DFT results

MnRhO2(SeO3) (space group Pna21) by r2SCAN+U+rVV10 -> cell volume (32 atoms) 359.7 Å³
HfTiNbSn (space group P4mm) by r2SCAN+SOC -> cell volume (4 atoms) 77.91 Å³, volume per atom 19.48 Å³
cubic Cs2SiBr6 (space group Fm-3m, no. 225) by r2SCAN+rVV10 -> cell volume 1179 Å³, number of formula units Z 4
triclinic In2AlGaTe4 (space group P1, no. 1) by GGA-PBEsol -> cell volume 236.0 Å³, number of atoms in the cell 8, volume per atom 29.50 Å³
TiO2 (space group C2221) by rigid-ion Morse (force field) -> cell volume 558.5 Å³, number of atoms in the cell 24, volume per atom 23.27 Å³
hexagonal CeRhPb (space group P-62m, no. 189) by PET-OMat-S (machine-learned potential) -> cell volume (9 atoms) 207.5 Å³, volume per atom 23.06 Å³
rhombohedral In7P2AsSb4 (space group R3m, no. 160) by GGA-PBEsol -> cell volume (hexagonal axes, Z = 3) 1302 Å³
Ni3Ga (space group I4/mmm) by optB86b-vdW -> cell volume 89.72 Å³, number of atoms in the cell 8
Hf5Co4Te2 (space group I4/mmm) by r2SCAN+rVV10 -> cell volume (22 atoms) 412.9 Å³
orthorhombic SrSiN2 (space group Cmce, no. 64) by r²SCAN -> cell volume (Z = 8) 439.0 Å³, volume per atom 13.72 Å³
tetragonal K2Li2TiS4 (space group I-42m, no. 121) by r2SCAN+rVV10 -> cell volume (18 atoms) 512.8 Å³, volume per atom 28.49 Å³
tetragonal LiAlSe2 (space group I-42d, no. 122) by SCAN -> cell volume 370.0 Å³, number of formula units Z 4, volume per atom 23.12 Å³
SrGeBr6 (space group Fm-3m) by PBEsol+D3(BJ)-ATM -> cell volume 1264 Å³, number of atoms in the cell 32
SeOCl2 (space group P21/m) by BLYP+D3 -> cell volume 184.4 Å³, number of atoms in the cell 8, volume per atom 23.05 Å³
orthorhombic Si2H6Cl5SeTa (space group Cmc2_1, no. 36) by HSE06+D3 -> cell volume 1274 Å³, number of atoms in the cell 60
rhombohedral SrCu2Ga (space group R-3m, no. 166) by GGA-PBEsol -> cell volume (hexagonal axes, Z = 3) 243.0 Å³
monoclinic KCuSbBr6 (space group C2, no. 5) by r2SCAN+rVV10 -> cell volume 589.0 Å³, number of formula units Z 2
orthorhombic LiGaH4 (space group C222_1, no. 20) by r²SCAN -> cell volume (Z = 4) 312.7 Å³
rhombohedral Hf3TaN3 (space group R3m, no. 160) by GGA-PBEsol -> cell volume (hexagonal axes) 266.8 Å³, number of formula units Z 3
TaNbMo2Co10Al2 (space group Imm2) by HISS -> cell volume 372.5 Å³, number of formula units Z 2
triclinic Gd3Lu5O12 (space group P1, no. 1) by r²SCAN -> cell volume (Z = 2) 582.8 Å³
η-Hf3N2 by r²SCAN -> cell volume (hexagonal axes) 207.9 Å³, number of atoms in the cell 15
trigonal Cu4HfO4 (space group P-3m1, no. 164) by r²SCAN -> cell volume (Z = 1) 117.8 Å³
cubic HfNb (space group Fd-3m, no. 227) by HSE -> cell volume (16 atoms) 321.0 Å³, volume per atom 20.06 Å³
NiAs-type IrSb by LDA -> cell volume 75.27 Å³, number of atoms in the cell 4, volume per atom 18.82 Å³
cubic Y2PtAg (space group Fm-3m, no. 225) by LAK -> cell volume 372.5 Å³, number of atoms in the cell 16, volume per atom 23.28 Å³
rock-salt LaSb (space group Fm-3m) by GGA-PBE -> cell volume 280.7 Å³, number of formula units Z 4
orthorhombic In2AsPS6 (space group Imm2, no. 44) by optPBE-vdW -> cell volume (Z = 2) 525.0 Å³
YNbO4 (space group F-43m) by HSE -> cell volume 762.4 Å³, number of formula units Z 4, volume per atom 31.77 Å³
hexagonal AcF3 (space group P6_3/mmc, no. 194) by r2SCAN+rVV10 -> cell volume (Z = 2) 119.8 Å³
monoclinic TiSSe (space group Cc, no. 9) by r²SCAN -> cell volume (Z = 4) 330.4 Å³
monoclinic Y4SeS3Te2 (space group C2, no. 5) by HSE -> cell volume 613.3 Å³, number of atoms in the cell 20